First-principles data

Q: What does r²SCAN+rVV10 with HSE06 band edges give for HfSe2 on CdPSe3 (remark: this method failed a lab check: barrier for holes)?
A: The valence band offset (bottom layer relative to the top layer) is -0.368 eV.

Q: What does r²SCAN+rVV10 with HSE06 band edges give for a BiBrTe/PtSe2 heterobilayer (remark: this method failed a lab check: barrier for holes)?
A: The valence band offset (bottom layer relative to the top layer) is 0.144 eV.

Task: estimate the r²SCAN+rVV10 with HSE06 band edges result for a PtS2/HfS2 heterobilayer (remark: this method failed a lab check: barrier for holes).
Answer: valence band offset (bottom layer relative to the top layer) 0.033 eV

Q: What does r²SCAN+rVV10 with HSE06 band edges give for MoTe2 on WSi2N4 (remark: this method failed a lab check: barrier for holes)?
A: The valence band offset (bottom layer relative to the top layer) is -0.666 eV.

Task: estimate the r²SCAN+rVV10 with HSE06 band edges result for a PtTeSe/MoTeS heterobilayer (remark: this method failed a lab check: barrier for holes).
Answer: valence band offset (bottom layer relative to the top layer) -0.535 eV

Q: What does r²SCAN+rVV10 with HSE06 band edges give for MgCl2 on MoSTe (remark: this method failed a lab check: barrier for holes)?
A: The valence band offset (bottom layer relative to the top layer) is 4.54 eV.

Q: What does r²SCAN+rVV10 with HSE06 band edges give for a W0.75Mo0.25S2/MoTeS heterobilayer (remark: this method failed a lab check: barrier for holes)?
A: The valence band offset (bottom layer relative to the top layer) is -0.237 eV.

Task: estimate the r²SCAN+rVV10 with HSE06 band edges result for a Ca(OH)2/Cu2WS4 heterobilayer (remark: this method failed a lab check: barrier for holes).
Answer: valence band offset (bottom layer relative to the top layer) -0.216 eV

Task: estimate the r²SCAN+rVV10 with HSE06 band edges result for CaFI on SnS2 (remark: this method failed a lab check: barrier for holes).
Answer: valence band offset (bottom layer relative to the top layer) -0.352 eV

Task: estimate the r²SCAN+rVV10 with HSE06 band edges result for a WTe2/W0.75Mo0.25S2 heterobilayer (remark: this method failed a lab check: barrier for holes).
Answer: valence band offset (bottom layer relative to the top layer) -1.19 eV

Q: What does r²SCAN+rVV10 with HSE06 band edges give for a HfNCl/WTe2 heterobilayer (remark: this method failed a lab check: barrier for holes)?
A: The valence band offset (bottom layer relative to the top layer) is 2.81 eV.

Q: What does r²SCAN+rVV10 with HSE06 band edges give for a MoSSe/MoTeSe heterobilayer (remark: this method failed a lab check: barrier for holes)?
A: The valence band offset (bottom layer relative to the top layer) is -0.165 eV.

Q: What does r²SCAN+rVV10 with HSE06 band edges give for a PtTeSe/WTeSe heterobilayer (remark: this method failed a lab check: barrier for holes)?
A: The valence band offset (bottom layer relative to the top layer) is 0.177 eV.

Task: estimate the r²SCAN+rVV10 with HSE06 band edges result for a GeBi2Te4/CdI2 heterobilayer (remark: this method failed a lab check: barrier for holes).
Answer: valence band offset (bottom layer relative to the top layer) -1.332 eV

Q: What does r²SCAN+rVV10 with HSE06 band edges give for a Bi2Te3/GeI2 heterobilayer (remark: this method failed a lab check: barrier for holes)?
A: The valence band offset (bottom layer relative to the top layer) is -0.650 eV.

Q: What does r²SCAN+rVV10 with HSE06 band edges give for a BiITe/In2Se3-oct heterobilayer (remark: this method failed a lab check: barrier for holes)?
A: The valence band offset (bottom layer relative to the top layer) is -0.989 eV.

Q: What does r²SCAN+rVV10 with HSE06 band edges give for a HfSSe/PtTeS heterobilayer (remark: this method failed a lab check: barrier for holes)?
A: The valence band offset (bottom layer relative to the top layer) is -0.246 eV.